Simulation summary

In2Si2O7 (space group C2/m), antisite indium on the silicon sublattice by r2SCAN with HSE06 band edges -> (0/+) defect level above the top of the valence band 0.32 eV, (0/+) defect level below the bottom of the conduction band 4.39 eV, (-/0) defect level above the top of the valence band 1.46 eV, (-/0) defect level below the bottom of the conduction band 3.25 eV
NZP-type SrZr4P6O24, oxygen-site vacancy, Wyckoff site 18f, x = 0.0, y = 0.18, z = 0.09 by hybrid DFT (HSE06) -> (0/2+) defect level above the top of the valence band 3.25 eV, (0/2+) defect level below the bottom of the conduction band 3.16 eV, (-/0) defect level above the top of the valence band 5.66 eV, (-/0) defect level below the bottom of the conduction band 0.76 eV
PdGeO4 (space group C2/m), germanium-site vacancy by r2SCAN+rVV10 with HSE06 band edges -> (2-/-) defect level above the top of the valence band 2.51 eV, (2-/-) defect level below the bottom of the conduction band 0.60 eV, (3-/2-) defect level above the top of the valence band 3.00 eV, (3-/2-) defect level below the bottom of the conduction band 0.12 eV
LaAsO4 (space group I41/a), silicon replacing arsenic by r2SCAN with HSE06 band edges -> (-/0) defect level above the top of the valence band 1.68 eV, (-/0) defect level below the bottom of the conduction band 4.59 eV
ZrPdBi2O6 (space group C2), oxygen-site vacancy, Wyckoff 4c, x = 0.09, y = 0.2, z = 0.3 by DD-RSH-CAM (remark: further charges may be stable) -> (+/2+) defect level above the top of the valence band 1.83 eV, (+/2+) defect level below the bottom of the conduction band 1.50 eV, (0/+) defect level above the top of the valence band 2.27 eV, (0/+) defect level below the bottom of the conduction band 1.07 eV
scheelite WCaO4, lithium replacing calcium by hybrid DFT (HSE06) (remark: further charges may be stable) -> (-/0) defect level above the top of the valence band 0.67 eV, (-/0) defect level below the bottom of the conduction band 5.02 eV
Al4SiC4 (space group P63mc), boron replacing carbon, Wyckoff position 2b at (1/3, 2/3, 0.21) by r2SCAN with HSE06 band edges (remark: further charges may be stable) -> (-/0) defect level above the top of the valence band 0.37 eV, (-/0) defect level below the bottom of the conduction band 1.57 eV
gamma-BiB3O6, silicon replacing boron, on the 4e position, fractional coordinates 0.32, 0.66, 0.79 by DD-RSH-CAM -> (0/+) defect level above the top of the valence band 5.15 eV, (0/+) defect level below the bottom of the conduction band 0.91 eV, (-/0) defect level above the top of the valence band 5.34 eV, (-/0) defect level below the bottom of the conduction band 0.71 eV